Calculated properties

With HSE06 + spin-orbit coupling, we obtain for electrons in Ca2MgTeO6 (space group P21/c) a Seebeck coefficient at 900 K (doping 1e+18 per cm³) of -558 μV/K, a Seebeck coefficient at 900 K (doping 1e+19 per cm³) of -361 μV/K and a Seebeck coefficient at 900 K (doping 1e+20 per cm³) of -177 μV/K.
With PET-MAD-S 1.6 (machine-learned potential), we obtain for PbSn$_{4}$Te$_{5}$ (space group R$\bar{3}$m) a volume of 33 Å³/atom.
With DFT (r2SCAN), we obtain for In$_{8}$Se (space group I4/mmm) a formation energy of -0.1 eV/atom.
Calculations on Ca$_{2}$Zn$_{2}$In (space group C2/m) with DFT (r2SCAN) yield an absorption of a small sphere in water (400 to 700 nm) of 25 μm²/μm³ and an absorption of a small sphere in water (700 to 1350 nm) of 5.4 μm²/μm³.
Calculations on BaSn$_{2}$Ge (space group I$\bar{4}$2m) with MS-PBEl (remark: doubtful: it includes the strain energy of another functional's geometry) yield a formation energy of -0.4 eV/atom.
With hybrid DFT (HSE06), we obtain for KCaCu$_{2}$Cl$_{6}$ (space group P$\bar{1}$) a sizes of the largest moments within atomic spheres (Cu) of 0.37 μB.
With DFT (r2SCAN), we obtain for VNi$_{12}$Ge$_{3}$ (space group P4/mmm) a mean energy of a set of vacancies of 1.11 eV.
With a dielectric-dependent hybrid + spin-orbit coupling, we obtain for the PbTiO$_{3}$/Ba$_{0.5}$Sr$_{0.5}$TiO$_{3}$ heterojunction on a (001) Ba$_{0.5}$Sr$_{0.5}$TiO$_{3}$ substrate (remark: this method failed a lab check: barrier for electrons) an electron barrier from the first layer into the second of 0.0237 eV.
Calculations on BaRhZnIn (space group R3m) with DFT (r2SCAN) yield an interband ε2 (3 eV) of 5.3 and an interband ε2 (5 eV) of 4.6.
With hybrid DFT (HSE06), we obtain for K$_{3}$Tb$_{3}$PaS$_{8}$ (space group R$\bar{3}$m) (remark: 4f levels left out) a calculated band gap of 1.8 eV.
Calculations on Si$_{7}$C (space group P$\bar{4}$3m) with DFT (r2SCAN) yield a volume of 17 Å³/atom.
Calculations on RbAlBiH (space group R3m) with HSE12s (remark: doubtful) yield a hole mass (harmonic mean over directions) of 0.158 m_e.
With r2SCAN+rVV10, we obtain for C$_{13}$H$_{12}$N$_{4}$O$_{3}$S (space group P2$_{1}$/m) an electron density of states mass of 14 m_e, an effective density of conduction states at 300 K of 1.3e+21 per cm³, a distance to the next conduction band of 0.00 eV, a hole mass of 3.1 m_e, a hole density of states mass of 3.9 m_e and an effective density of valence states at 300 K of 2e+20 per cm³.
Calculations on interstitial Cl in antifluorite K2PtCl6 (space group Fm-3m) (in equilibrium with the phases into which the crystal would decompose) with r2SCAN+rVV10 with HSE06 band edges (remark: further charges may be stable) yield a formation energy with Fermi level at valence band top (charge +1) of 0.80 eV, a formation energy with Fermi level at valence band top (charge 0) of 2.64 eV and a formation energy with Fermi level at valence band top (charge -1) of 4.46 eV.
Calculations on monoclinic BeP$_{2}$ (110) on a chalcopyrite CuInTe$_{2}$ (110) substrate with r2SCAN+rVV10 yield a work of separation of 0.762 J/m², a shortest distance across of 2.21 Å and an interface dipole of 0.781 eV.
With r2SCAN+U, we obtain for Sr2Cu2FeAlO7 (space group Ima2) a gap slope with pressure of 10.6 meV/GPa, a calculated gap slope with log volume of -1.28 eV, a calculated least direct gap slope with log volume of -1.24 eV, a log moment slope with log volume of 0.08 and a hydrostatic bulk modulus of 121 GPa.